{"formula": "(11-20)-oriented Cr2InCl6 surface", "sg": "P-31m", "case": "12.4-Å-thick slab", "xc": "HSE06 hybrid DFT", "magnetization M [μB per atom]": 0.78}
{"formula": "NaPb2MoF8", "sg": "P2/m", "xc": "r²SCAN+U", "magnetization M [μB per atom]": 0.00}
{"formula": "strontium carbide-II", "sg": "C2/c", "xc": "r²SCAN+rVV10", "magnetization M [μB per atom]": 0.00}
{"formula": "Sr4Zn3Ge", "sg": "Amm2", "xc": "r2SCAN meta-GGA", "magnetization M [μB per atom]": 0.00}
{"formula": "Na3Ni2FeO6", "sg": "C2/m", "xc": "r²SCAN+U", "magnetization M [μB per atom]": 0.00}
{"formula": "CeAm3O8", "sg": "R-3m", "xc": "r2SCAN meta-GGA", "magnetization M [μB per atom]": 1.25}
{"formula": "CuZn3InS5", "sg": "C2221", "xc": "HSE06 hybrid DFT", "magnetization M [μB per atom]": 0.00}
{"formula": "Rb3Ag2SrF9", "sg": "C2/m", "xc": "r2SCAN meta-GGA", "magnetization M [μB per atom]": 0.00}